| Compound | Space group | Method | Remark | Result |
|---|---|---|---|---|
| Y4O3 | I4/mmm | DFT-r2SCAN | - | volume of the unit cell (14 atoms) 229.4 Å³ |
| FeB-type TiSi | Pnma | optB86b-vdW | - | volume of the unit cell (Z = 4) 118.1 Å³ |
| Fr2MgSnTe4 | #15 | r²SCAN+rVV10 | - | volume of the unit cell 2792 Å³; number of atoms in the cell 64 |
| UNb5B4 | #83 | DFT-PBE | - | volume of the unit cell (10 atoms) 132.2 Å³ |
| NaNbO2 | #194 | WC | - | volume of the unit cell (Z = 2) 88.89 Å³ |
| Ni4IrCu2 | #12 | DFT-HSE06 | - | volume of the unit cell (Z = 2) 159.9 Å³; volume per atom 11.42 Å³ |
| TiAlSe3 | #62 | DFT-PBEsol | - | volume of the unit cell 393.8 Å³; number of formula units Z 4 |
| α′-NaV2O5 | - | DFT-r2SCAN | - | volume of the unit cell (16 atoms) 193.3 Å³ |
| Ag2CuTi | #156 | rev-vdW-DF2 | - | volume of the unit cell (Z = 1) 63.26 Å³ |
| K5Ti6Te12 | #8 | r²SCAN+rVV10 | - | volume of the unit cell (46 atoms) 1398 Å³ |
| FeNb2S6 | #8 | BEEF-vdW | - | volume of the unit cell (Z = 2) 354.8 Å³; volume per atom 19.71 Å³ |
| Mg2MnRuN4 | #1 | DFT-r2SCAN | - | volume of the unit cell (24 atoms) 224.9 Å³; volume per atom 9.370 Å³ |
| Pd4PtInGe | #123 | DFT-r2SCAN | - | volume of the unit cell (7 atoms) 113.1 Å³ |
| AuAlGeTe4 | #82 | HSE06+D3 | - | volume of the unit cell 411.6 Å³; number of formula units Z 2 |
| AgGa2S3I | #8 | MACE-MPA-0+D3(BJ) (machine-learned potential) | - | volume of the unit cell (Z = 2) 341.0 Å³ |
| Mn2CoPd8 | #12 | MACE-MPA-0 (machine-learned potential) | - | volume of the unit cell 329.6 Å³; number of formula units Z 2 |
| NaKTe | #216 | DFT-PBEsol | - | volume of the unit cell 460.2 Å³; number of formula units Z 4; volume per atom 38.35 Å³ |
| BiCdO2I | #36 | r²SCAN+rVV10 | - | volume of the unit cell (20 atoms) 447.4 Å³ |
| SrCeHg2 | P4/mmm | DFT-PBEsol | - | volume of the unit cell 111.8 Å³; number of atoms in the cell 4 |
| Na3As-type trisodium antimonide | - | MACE-MPA-0 (machine-learned potential) | - | volume of the unit cell (Z = 2) 234.5 Å³ |
| Ti2ZrC | P63/mmc | PET-OMat-S (machine-learned potential) | - | volume of the unit cell (Z = 2) 125.7 Å³ |
| MgZnSe2 | #166 | DFT-r2SCAN | - | volume of the unit cell (hexagonal axes) 235.6 Å³; number of formula units Z 3 |
| BaBiBS4 | #2 | DFT-r2SCAN | - | volume of the unit cell 357.0 Å³; number of atoms in the cell 14 |
| Pa | R-3m | optB86b-vdW | - | volume of the unit cell (hexagonal axes) 223.5 Å³; number of atoms in the cell 9 |
| AgSc2AsSe2 | #119 | DFT-r2SCAN | - | volume of the unit cell (12 atoms) 333.3 Å³ |
| A15 V3Ge | - | optB86b-vdW | - | volume of the unit cell (Z = 2) 105.7 Å³ |
| Na3VOS3 | Pnma | DFT-r2SCAN | - | volume of the unit cell (32 atoms) 672.6 Å³ |
| LaSc2Pt2 | #139 | DFT-r2SCAN | - | volume of the unit cell 228.7 Å³; number of atoms in the cell 10 |
| cubic lanthanum aluminium oxide | - | optB88-vdW | - | volume of the unit cell (5 atoms) 55.73 Å³ |
| Ag4NiAu | #123 | GAM | - | volume of the unit cell 106.1 Å³; number of atoms in the cell 6 |
| Mn3RhN | #221 | DFT-PBEsol | doubtful: a missing or small moment may come from starting with too little spin, or none | volume of the unit cell (5 atoms) 51.54 Å³ |
| xenon(IV) fluoride | #87 | HSE06+D3 | - | volume of the unit cell 169.8 Å³; number of formula units Z 2 |